{"compound": "Ag10InMg6", "space_group": "P-31m", "method": "DFT-r2SCAN", "unit cell volume (Z = 1) [Å³]": 313.6}
{"compound": "NbO4Zr", "space_group": "R-3m", "method": "DFT-r2SCAN", "unit cell volume (hexagonal axes) [Å³]": 191.5, "number of atoms in the cell": 18, "volume per atom [Å³]": 10.64}
{"compound": "Na2Sb2Sn", "space_group": "I-42d", "method": "r2SCAN+rVV10", "unit cell volume [Å³]": 640.6, "number of formula units Z": 4, "volume per atom [Å³]": 32.03}
{"compound": "InN3Sc2", "space_group": "P-3m1", "method": "DFT-r2SCAN", "unit cell volume [Å³]": 71.24, "number of formula units Z": 1, "volume per atom [Å³]": 11.87}
{"compound": "Ru2TiGe", "space_group": "Fm-3m", "method": "optB88-vdW", "unit cell volume (16 atoms) [Å³]": 224.5}
{"compound": "CaRu2Sb2", "space_group": "I4/mmm", "method": "revTPSS", "unit cell volume [Å³]": 213.2, "number of formula units Z": 2}
{"compound": "Y2PdPtGa4", "space_group": "Amm2", "method": "DFT-r2SCAN", "unit cell volume (Z = 2) [Å³]": 293.0}
{"compound": "Al2C", "space_group": "P-3m1", "method": "r2SCAN+rVV10", "unit cell volume (Z = 1) [Å³]": 36.50, "volume per atom [Å³]": 12.17}
{"compound": "OSc6Sn2", "space_group": "Fm-3m", "method": "LAK", "unit cell volume [Å³]": 744.1, "number of formula units Z": 4}
{"compound": "Ag4CaO3", "space_group": "P-1", "method": "DFT-r2SCAN", "unit cell volume (80 atoms) [Å³]": 1292}
{"compound": "Li2ScSe4Y", "space_group": "P2/m", "method": "DFT-r2SCAN", "unit cell volume (Z = 1) [Å³]": 175.5}
{"compound": "BaSe2Sr3Te2", "space_group": "P4/nmm", "method": "r2SCAN+rVV10", "unit cell volume [Å³]": 563.2, "number of formula units Z": 2, "volume per atom [Å³]": 35.20}